Computed values

SnTeS$_4$ (space group P2/m) by r2SCAN+rVV10 -> calculated E$_g$^dir 1.30 eV, calculated SOC-corrected band gap 0.86 eV
IrRu$_2$V (space group Imm2) by r²SCAN -> density of states at the Fermi energy including spin-orbit interaction 0.87 per eV per atom, SOC-corrected cohesive energy 6.09 eV/atom
AuFr$_2$Br$_7$ (space group I4/mmm) by r2SCAN+rVV10 -> per-atom electron population of the occupied Au(5d) states 9.2, band center ε_5d − E$_{VBM}$ of occupied Au states -3.78 eV, per-atom electron population of the occupied Br(4p) states 5.3, band center ε_4p − E$_{VBM}$ of occupied Br states -1.63 eV
NpAgTlBr$_6$ (space group P$\bar{3}$1c) by r2SCAN+U -> Np magnetic moment 3.01 μ_B, Br magnetic moment -0.03 μ_B
Ba2H3I (space group P-3m1) by LAK -> average volume per atom 24.6 Å³ per atom
IrLa$_5$S$_4$ (space group I4/mmm) by r2SCAN+rVV10 -> orbital-resolved DOS at E$_F$ for La 5d (eV⁻¹ per La atom) 0.87, orbital-resolved DOS at E$_F$ for La 4f (eV⁻¹ per La atom) 0.14, orbital-resolved DOS at E$_F$ for Ir 5d (eV⁻¹ per Ir atom) 0.22, orbital-resolved DOS at E$_F$ for S 3p (eV⁻¹ per S atom) 0.059
Zr$_2$B$_3$ (space group Cmcm), uniaxial [001] strain of +2% by r2SCAN+SOC -> density of states within about 0.2 eV of the Fermi energy 0.355 states/eV per atom
ScFeGa (space group Imma) by r²SCAN -> ε$_1$ at 633 nm -2.2, ε$_2$ at 633 nm 16
In$_{12}$RhY$_4$ (space group Im$\bar{3}$m) by r²SCAN -> average volume per atom 23.9 Å³ per atom
ZnTi$_5$Sb$_2$ (space group I4/mcm), (1 0 1) facet, thickness t = 9.2 Å by r2SCAN+SOC -> density of states within about 0.2 eV of the Fermi energy 1.037 states/eV per atom
BiKO$_2$ (space group C2/c) by r²SCAN -> mean energy of the longitudinal polar phonons 48 meV
corundum (Al$_2$O$_3$), Zr–C complex (ZrAl–CAl) by r²SCAN (remark: C_Al–Zr_Al(0) has rearranged away from the named sites; C_Al–Zr_Al(-2) has rearranged away from the named sites; the host may rearrange around C_Al–Zr_Al(-2)) -> transition level (0/2-) above E$_v$ 4.92 eV
Sn$_2$Au$_2$Pd$_3$ (space group R$\bar{3}$m) by r²SCAN -> interband ε$_2$ at 0.5 eV 75, interband ε$_2$ at 0.75 eV 37, interband ε$_2$ at 1 eV 15, interband ε$_2$ at 1.25 eV 9.8, interband ε$_2$ at 1.5 eV 9.7, interband ε$_2$ at 2 eV 13
GaBa$_2$SbO$_6$ (space group Fm$\bar{3}$m), 600 K by r²SCAN -> frequency at 50% cumulative lattice thermal conductivity for 100 nm grains 96 cm⁻¹, frequency at 90% cumulative lattice thermal conductivity for 100 nm grains 391 cm⁻¹
Zr2CoNi3Si4 (space group P-4m2) by r²SCAN -> average volume per atom 13.5 Å³ per atom
CrSb$_2$F (space group I4/mmm) by r²SCAN -> ΔE$_f$ -0.49 eV/atom
C$_{10}$H$_{10}$AgClN$_4$O$_4$S (space group P2$_1$2$_1$2) by r2SCAN+rVV10 -> mean Bader basin volume V$_{Bader}$ of Cl 5.7 Å3
InTlF$_2$ (space group Imma) by r2SCAN+rVV10 -> average volume per atom 19.7 Å³ per atom
HgMgS$_2$ (space group Cm), negative charge carriers (e⁻) by r2SCAN + spin-orbit coupling -> maximum S²σ/τ at 300 K 1.8 ×10¹⁰ W/(m K² s), maximum S²σ/τ at 600 K 4.9 ×10¹⁰ W/(m K² s), maximum S²σ/τ at 900 K 8.7 ×10¹⁰ W/(m K² s)
BeS (space group R3m) by r²SCAN -> bulk/shear modulus ratio 1.39, longitudinal wave speed c$_L$ 8.98 km s⁻¹, speed of sound (transverse waves) 5.44 km s⁻¹, v$_m$ 6.01 km s⁻¹, Debye temperature θ$_D$ 735 K, minimum lattice thermal conductivity κ$_{min}$ 1.9 W/mK
WY$_3$B$_7$ (space group Cmcm), negative charge carriers (e⁻) by r2SCAN + spin-orbit coupling (remark: The undoped crystal's own electrons and holes change the coefficient by 10 μV/K or more up to 10²¹ per cm³ at 300 K, up to 10²¹ at 600 K and up to 10²¹ at 900 K, and the second set's often at heavier doping and lower temperature too. Those values hang on the overlap, and on giving electrons and holes the same relaxation time. r2SCAN can close a real gap. HSE06 gives these bands no gap) -> thermopower S with 1e+18 carriers/cm³ at 300 K -19 uV/K, thermopower S with 1e+19 carriers/cm³ at 300 K -20 uV/K, thermopower S with 1e+20 carriers/cm³ at 300 K -24 uV/K, thermopower S with 1e+21 carriers/cm³ at 300 K -26 uV/K
Ba$_2$HTeF (space group I$\bar{4}$m2) by r2SCAN+rVV10 -> effective hole mass parallel to the ab plane 0.72 mₑ
W$_2$Ta$_2$SSe$_7$ (space group P3m1) by rVV10 -> density of states within about 0.4 eV of the Fermi energy 0.386 states/eV per atom
InPO$_4$ (space group Pnma) by HSE -> calculated energy band gap 4.87 eV [lab value: InPO4 (orthorhombic, Cmcm): band gap 4.5 eV]